DFT results

Compound & Symmetry & Theory & Result \\
\hline
orthorhombic FeRaO$_{2}$Br & No. 63 & r2SCAN+U & conventional cell volume 469.8 Å³; number of formula units Z 4; volume per atom 23.49 Å³ \\
FeGa2Sn & Cm & DFT-r2SCAN & conventional cell volume 3293 Å³; number of formula units Z 40 \\